Simulation summary

Within PBEsol, RhAl<sub>3</sub> in P4/mmm is found to have a unit cell volume (Z = 1) of 59.85 Å³.
Within r2SCAN, Ni<sub>7</sub>GeSi<sub>16</sub> in Fm-3m is found to have a unit cell volume (Z = 4) of 1310 Å³.
Within PET-OMat-S (machine-learned potential), KFeTi2O6 in P4/mmm is found to have a unit-cell volume of 117.6 Å³, a number of formula units Z of 1 and a volume per atom of 11.76 Å³.
ordered Ga<sub>0.2</sub>Al<sub>0.8</sub>P<sub>0.2</sub>As<sub>0.8</sub> in Imm2 was studied in optB86b-vdW, where its unit cell volume equals 453.9 Å³, its number of atoms in the cell equals 20 and its volume per atom equals 22.70 Å³.
TiZnMg2 in P4/mmm was studied in r2SCAN, where its volume of the conventional unit cell equals 71.33 Å³ and its number of atoms in the cell equals 4.
HfNCl in P4/nmm was studied in r2SCAN+rVV10, where its unit cell volume (Z = 2) equals 100.7 Å³.
GaN in P6<sub>3</sub>/mmc was studied in PET-OMAD-S+D3(BJ) (machine-learned potential), where its cell volume equals 37.80 Å³ and its number of formula units Z equals 2.
Ni<sub>2</sub>GeO<sub>6</sub> in C2/m was studied in r2SCAN+rVV10, where its unit cell volume (Z = 2) equals 180.7 Å³.
HfVAu<sub>4</sub> in P4/mmm was studied in r2SCAN, where its unit cell volume (Z = 1) equals 105.6 Å³.
Within r2SCAN, Ca<sub>4</sub>LaTe<sub>5</sub> in I4/m is found to have a cell volume V of 654.8 Å³ and a number of formula units Z of 2.
Within r2SCAN+rVV10, Cs<sub>3</sub>CuCl<sub>5</sub> in Ibam is found to have a conventional cell volume of 1198 Å³ and a number of atoms in the cell of 36.
Al<sub>4</sub>SiN<sub>2</sub>S in Fmm2 was studied in PBEsol, where its unit cell volume (32 atoms) equals 481.7 Å³.
Within r2SCAN, CsCl-type TiCu is found to have a unit-cell volume of 28.51 Å³ and a number of formula units Z of 1.
LiF in I41md was studied in r2SCAN+rVV10, where its cell volume equals 101.8 Å³ and its number of atoms in the cell equals 8.
Within r2SCAN+rVV10, rocksalt PbPo is found to have a conventional cell volume (8 atoms) of 289.8 Å³ and a volume per atom of 36.22 Å³.
Within PBEsol, TaVO<sub>5</sub> in I4mm is found to have a conventional cell volume (14 atoms) of 238.7 Å³ and a volume per atom of 17.05 Å³.
Within GFN1-xTB (tight binding), W<sub>3</sub>MoS<sub>8</sub> in P-6m2 is found to have a volume of the unit cell of 205.7 Å³ and a number of formula units Z of 1.
CdZnSe2 in P3m1 was studied in PBE, where its cell volume V equals 106.6 Å³ and its number of atoms in the cell equals 4.
La2YCuO6 in P2/m was studied in r2SCAN, where its unit cell volume (Z = 1) equals 141.4 Å³.
Within SevenNet-0+D3(BJ) (machine-learned potential), WSeTe in P-3m1 is found to have a unit cell volume (Z = 2) of 134.7 Å³ and a volume per atom of 22.44 Å³.
Within PBEsol, Sc<sub>4</sub>P<sub>3</sub>S in Cmmm is found to have a unit-cell volume of 285.5 Å³ and a number of atoms in the cell of 16.
Within MACE-MPA-0 (machine-learned potential), CdZn<sub>3</sub>S<sub>4</sub> in P3m1 is found to have a unit cell volume of 173.1 Å³ and a number of formula units Z of 1.
Within PBE, simple cubic Ge is found to have a unit-cell volume (1 atom) of 19.92 Å³ and a volume per atom of 19.92 Å³.
Within r2SCAN+rVV10, Na<sub>3</sub>Ge<sub>2</sub>Br<sub>7</sub> in C2/m is found to have a conventional cell volume of 683.8 Å³ and a number of formula units Z of 2.
Ti3InO in Cmcm was studied in PBEsol, where its volume of the unit cell equals 291.3 Å³ and its number of atoms in the cell equals 20.
Within PBEsol, Zn<sub>2</sub>SnGeN<sub>4</sub> in I-4 is found to have a unit cell volume of 197.0 Å³ and a number of formula units Z of 2.
Sc<sub>4</sub>ZnCuGa<sub>2</sub> in P4/mmm was studied in PBEsol, where its unit cell volume equals 142.2 Å³, its number of atoms in the cell equals 8 and its volume per atom equals 17.78 Å³.
Within r2SCAN, LiPbP in P4/nmm is found to have a cell volume V (6 atoms) of 123.7 Å³.
Within PBEsol, Ni<sub>3</sub>In<sub>2</sub>Bi in P6<sub>3</sub>/mmc is found to have a unit-cell volume of 211.2 Å³, a number of atoms in the cell of 12 and a volume per atom of 17.60 Å³.
Within r2SCAN, Na<sub>7</sub>CN<sub>2</sub> in C2/m is found to have a cell volume V of 978.0 Å³, a number of formula units Z of 4 and a volume per atom of 24.45 Å³.
Within r2SCAN+rVV10, Ag<sub>8</sub>Cd<sub>3</sub>MnSn<sub>4</sub>Te<sub>12</sub>S<sub>4</sub> in Pm is found to have a unit cell volume (Z = 1) of 974.7 Å³ and a volume per atom of 30.46 Å³.
Sc<sub>3</sub>In<sub>3</sub>WO<sub>12</sub> in R3 was studied in PBEsol, where its cell volume V (hexagonal axes) equals 672.8 Å³, its number of atoms in the cell equals 57 and its volume per atom equals 11.80 Å³.